DFT results

compound & symmetry & functional & electron density-of-states effective mass (HSE06) [m_0] & m$_e$* (HSE06, lightest direction) [m_0] & HSE06 minimum direct CB1–CB2 splitting near the CBM [eV] & assured electron density-of-states effective mass (HSE06) [m_0] & HSE06-calculated limited DOS effective mass of electrons [m_0] \\
\hline
orthorhombic indium(I) bromide & Cmcm, No. 63 & a calculation of masses (PBEsol's bands fitted to HSE06's, with spin-orbit coupling) & 0.38 & 0.14 & 1.36 & 0.38 & 0.38 \\